Computed values

Task: estimate the r²SCAN result for a neutral praseodymium monovacancy in PrZn₁₁ in I4₁/amd (under praseodymium-rich conditions).
Answer: defect formation energy 3.45 eV

Task: estimate the GGA-PBEsol result for Eu₂PdPtGe₆ in Amm2.
Answer: density of states within about 0.2 eV of the Fermi level 0.672 states/eV per atom, spin polarisation near the Fermi level 49.30 %, shear modulus (Hill average) 33.40 GPa, Young's modulus (Hill average) 89.50 GPa, largest spin moment on one atom 6.759 μB and Poisson's ratio (Hill average) 0.340

Task: estimate the r2SCAN+rVV10 result for SrPtSb in P6̄m2.
Answer: states at the Fermi level 0.45 per eV per atom

Q: What does GGA-PBEsol give for CrCo₈ in I4/mmm (remark: doubtful)?
A: The net moment is 0.96 μB/atom.

Q: What does r²SCAN give for LaCmZr₂O₇ in Imma?
A: The largest spin moment within a sphere is 6.36 μB, the mean spin splitting in the top 1 eV of filled states is 0.037 eV, the mean spin splitting in the bottom 1 eV of empty states is 0.026 eV and the best other order less best altermagnet is -0.1 meV per magnetic atom.

Task: estimate the GGA-PBEsol result for Ga₆AlSb₇ in R3m.
Answer: lowest optical phonon at the zone centre (negative if imaginary) 25.63 cm⁻¹, mean lattice thermal conductivity at 300 K 24.58 W/(m K), lattice thermal conductivity across the c axis at 300 K 26.10 W/(m K), lattice thermal conductivity along the c axis at 300 K 21.53 W/(m K) and mean lattice thermal conductivity at 300 K with a single isotope of each element 25.10 W/(m K)

Task: estimate the r²SCAN result for Ca₂PtRhSi₂ in P2₁/m (biaxial ε_∥ = +0.75%, (001) plane).
Answer: density of states within about 0.4 eV of the Fermi level 0.516 states/eV per atom, energy relative to the unstrained cell 0.748 meV/atom and mean in-plane stress, positive in tension 0.888 GPa

Q: What does r²SCAN give for hexatitanic acid in C2/m (for T = 300 K)?
A: The median speed (heat carriers along the best direction) is 2.9 km/s and the median lifetime (heat carriers along the best direction) is 6.3 ps.